First-principles data

Compound  Space group  System  Theory  Result  measured
LiCu₂F₆  P4₂/mnm, #136  -  r2SCAN meta-GGA  density 4.35 g/cm^3; formation energy with respect to competing phases -28 meV/atom; crystal binding energy relative to isolated atoms 3.73 eV atom⁻¹  -
Y₅Ir₃  P6₃/mcm, #193  -  r2SCAN meta-GGA  density 9.07 g/cm^3; formation energy with respect to competing phases 49 meV/atom; crystal binding energy relative to isolated atoms 6.03 eV atom⁻¹; electronic density of states at the Fermi level N(EF) 0.59 per eV per atom  -
Heusler Ru2NbGa  Fm-3m  -  r2SCAN meta-GGA  density 10.38 g/cm^3; crystal binding energy relative to isolated atoms 6.05 eV atom⁻¹; electronic density of states at the Fermi level N(EF) 0.04 per eV per atom  -
AlRuO₄  P2₁/c, #14  -  r2SCAN meta-GGA  density 5.43 g/cm^3; formation energy with respect to competing phases 7 meV/atom; crystal binding energy relative to isolated atoms 5.53 eV atom⁻¹  -
Na2ZnH4  P-421c  -  r2SCAN meta-GGA  density 1.85 g/cm^3; crystal binding energy relative to isolated atoms 2.08 eV atom⁻¹  -
KClO₃  Pnma, #62  -  r2SCAN meta-GGA  density 2.39 g/cm^3; formation energy with respect to competing phases 105 meV/atom; crystal binding energy relative to isolated atoms 2.94 eV atom⁻¹  KClO3 (monoclinic, P21/m): density 2.32 g/cm³
PuNiGa  P6̄2m, #189  -  r2SCAN meta-GGA  density 11.75 g/cm^3; formation energy with respect to competing phases -40 meV/atom; crystal binding energy relative to isolated atoms 4.08 eV atom⁻¹; electronic density of states at the Fermi level N(EF) 0.83 per eV per atom  -
Pb₃O(OH)₂I₂  C2/m, #12  -  r2SCAN meta-GGA  density 6.32 g/cm^3; formation energy with respect to competing phases 15 meV/atom; crystal binding energy relative to isolated atoms 3.50 eV atom⁻¹  -
PdPtBe  P4/mmm, #123  -  r2SCAN meta-GGA  density 13.71 g/cm^3; formation energy with respect to competing phases 33 meV/atom; crystal binding energy relative to isolated atoms 5.05 eV atom⁻¹; electronic density of states at the Fermi level N(EF) 0.42 per eV per atom  -
GdHf2TaB6  Pm  -  r2SCAN meta-GGA  density 10.54 g/cm^3; crystal binding energy relative to isolated atoms 6.96 eV atom⁻¹; electronic density of states at the Fermi level N(EF) 0.29 per eV per atom  -
CeInGaH  P3m1, #156  -  r2SCAN meta-GGA  density 6.83 g/cm^3; formation energy with respect to competing phases 83 meV/atom; crystal binding energy relative to isolated atoms 3.40 eV atom⁻¹; electronic density of states at the Fermi level N(EF) 0.05 per eV per atom  -
MgVH₄  R3̄m, #166  -  DFT (PBE)  density 3.03 g/cm^3; formation energy with respect to competing phases 51 meV/atom; crystal binding energy relative to isolated atoms 2.80 eV atom⁻¹; electronic density of states at the Fermi level N(EF) 0.21 per eV per atom  -
Pd₅Ga₃  Pbam, #55  -  r2SCAN meta-GGA  density 10.57 g/cm^3; formation energy with respect to competing phases 13 meV/atom; crystal binding energy relative to isolated atoms 4.26 eV atom⁻¹; electronic density of states at the Fermi level N(EF) 0.39 per eV per atom  -
RhZn₂  Pnma, #62  -  r2SCAN meta-GGA  density 9.57 g/cm^3; formation energy with respect to competing phases 9 meV/atom; crystal binding energy relative to isolated atoms 3.21 eV atom⁻¹; electronic density of states at the Fermi level N(EF) 0.32 per eV per atom  -
V₃NiSb₄  Pma2, #28  -  r2SCAN meta-GGA  density 7.25 g/cm^3; crystal binding energy relative to isolated atoms 3.84 eV atom⁻¹; electronic density of states at the Fermi level N(EF) 0.255 per eV per atom  -
KSbCl6  R-3m  -  r2SCAN+rVV10  density 2.79 g/cm^3; formation energy with respect to competing phases 23 meV/atom; crystal binding energy relative to isolated atoms 2.74 eV atom⁻¹  -
Dy2Sc2S5  C2/m  -  r2SCAN meta-GGA  density 4.99 g/cm^3; formation energy with respect to competing phases 33 meV/atom; electronic density of states at the Fermi level N(EF) 0.36 per eV per atom  -
Ba₂Cr₃As₂O₂  I4/mmm, #139  -  r2SCAN meta-GGA  density 5.90 g/cm^3; crystal binding energy relative to isolated atoms 4.39 eV atom⁻¹; electronic density of states at the Fermi level N(EF) 0.40 per eV per atom  -
Zr₅Ga₃  P6₃/mcm, #193  -  r2SCAN meta-GGA  density 6.76 g/cm^3; formation energy with respect to competing phases 4 meV/atom; crystal binding energy relative to isolated atoms 5.20 eV atom⁻¹; electronic density of states at the Fermi level N(EF) 0.63 per eV per atom  -
MgMnSi  P4/nmm, #129  -  r2SCAN meta-GGA  density 3.14 g/cm^3; formation energy with respect to competing phases 154 meV/atom; crystal binding energy relative to isolated atoms 3.33 eV atom⁻¹; electronic density of states at the Fermi level N(EF) 0.04 per eV per atom  -
LuMoO₄(OH)  P2₁2₁2₁, #19  -  r2SCAN meta-GGA  density 5.02 g/cm^3; formation energy with respect to competing phases 49 meV/atom; crystal binding energy relative to isolated atoms 5.83 eV atom⁻¹  -
BaMg  Pm3̄m, #221  -  r2SCAN meta-GGA  density 3.19 g/cm^3; formation energy with respect to competing phases 20 meV/atom; crystal binding energy relative to isolated atoms 1.93 eV atom⁻¹; electronic density of states at the Fermi level N(EF) 0.78 per eV per atom  -
La₂Cu₂Al  P4/mbm, #127  -  r2SCAN meta-GGA  density 6.18 g/cm^3; formation energy with respect to competing phases 45 meV/atom; crystal binding energy relative to isolated atoms 4.11 eV atom⁻¹; electronic density of states at the Fermi level N(EF) 0.68 per eV per atom  -
PbPtTe  Pca2₁, #29  -  r2SCAN meta-GGA  density 11.88 g/cm^3; formation energy with respect to competing phases 6 meV/atom; crystal binding energy relative to isolated atoms 4.01 eV atom⁻¹; electronic density of states at the Fermi level N(EF) 0.17 per eV per atom  -
ThScPt₂In  P4₂/mnm, #136  no spin  r2SCAN meta-GGA  density 11.98 g/cm^3; crystal binding energy relative to isolated atoms 5.89 eV atom⁻¹; electronic density of states at the Fermi level N(EF) 0.628 per eV per atom  -
La₄Ge₃  I4̄3d, #220  -  r2SCAN meta-GGA  density 6.20 g/cm^3; crystal binding energy relative to isolated atoms 4.88 eV atom⁻¹; electronic density of states at the Fermi level N(EF) 0.026 per eV per atom  -
LiMnO₂  C2/m, #12  -  DFT (PBE)  density 4.12 g/cm^3; formation energy with respect to competing phases 8 meV/atom; crystal binding energy relative to isolated atoms 4.80 eV atom⁻¹  LiMnO2 (orthorhombic, Pmmn): density 4.2 g/cm³
Li₂Mn(OH)₆  P3̄, #147  -  r2SCAN+rVV10  density 2.70 g/cm^3; formation energy with respect to competing phases 26 meV/atom; crystal binding energy relative to isolated atoms 4.06 eV atom⁻¹  -
P₄S₁₄  P1̄, #2  -  r2SCAN meta-GGA  density 1.69 g/cm^3; formation energy with respect to competing phases 44 meV/atom; crystal binding energy relative to isolated atoms 3.18 eV atom⁻¹  -
Gd₂Ir₃BeSi₄  P4̄m2, #115  -  r2SCAN meta-GGA  density 10.37 g/cm^3; formation energy with respect to competing phases 39 meV/atom; crystal binding energy relative to isolated atoms 6.15 eV atom⁻¹; electronic density of states at the Fermi level N(EF) 0.36 per eV per atom  -
CsHg₂  Imma, #74  -  r2SCAN meta-GGA  density 7.72 g/cm^3; formation energy with respect to competing phases -18 meV/atom; crystal binding energy relative to isolated atoms 0.83 eV atom⁻¹; electronic density of states at the Fermi level N(EF) 0.65 per eV per atom  -
LaBeSi  P6₃/mmc, #194  -  r2SCAN meta-GGA  density 4.75 g/cm^3; crystal binding energy relative to isolated atoms 4.75 eV atom⁻¹; electronic density of states at the Fermi level N(EF) 0.471 per eV per atom  -